| Formula | Symmetry | Functional | Result |
|---|---|---|---|
| Lu4Ba3O9 | R3, No. 146 | r2SCAN | volume of the unit cell (hexagonal axes) 775.2 Å³; number of atoms in the cell 48 |
| NiYO3 | P1, No. 1 | r2SCAN | volume of the unit cell (30 atoms) 364.2 Å³ |
| Tl3RbCs2I6 | C2/m, No. 12 | r2SCAN | unit cell volume 1194 Å³; number of formula units Z 2 |
| Mg3SnSe4 | I-42m | r²SCAN+rVV10 | unit cell volume 458.1 Å³; number of atoms in the cell 16 |
| Sn2WZrSe4S4 | C2/m, No. 12 | MACE-MPA-0 (machine-learned potential) | cell volume V (24 atoms) 605.0 Å³ |
| SnHf2C MAX phase | P6_3/mmc, No. 194 | HSE06+D3 | unit cell volume 133.1 Å³; number of formula units Z 2 |
| In4HgI2Cl2 | C2/m, No. 12 | r²SCAN+rVV10 | unit cell volume 588.4 Å³; number of formula units Z 2; volume per atom 32.69 Å³ |
| La4P3Se | I4/mmm, No. 139 | optB86b-vdW | unit-cell volume 437.7 Å³; number of formula units Z 2 |
| Mg2C3 | Pnnm | r2SCAN | volume of the conventional unit cell 125.3 Å³; number of formula units Z 2; volume per atom 12.53 Å³ |
| PbZnPt3Sb | Amm2, No. 38 | SevenNet-l3i5 (machine-learned potential) | unit cell volume (24 atoms) 495.4 Å³ |
| GaB | R3m | r2SCAN | unit cell volume (hexagonal axes) 144.6 Å³; number of atoms in the cell 12 |
| LaGe3 | Cmcm, No. 63 | r²SCAN+rVV10 | conventional cell volume (Z = 4) 367.0 Å³; volume per atom 22.94 Å³ |